Compound  Space group  Functional  Result
Mg2In2S3Te2  P-3m1  HSE06+D3  unit-cell volume 235.1 Å³; number of atoms in the cell 9
monoclinic NaIn2GaI4  P2/m, #10  LDA  unit-cell volume (Z = 1) 273.8 Å³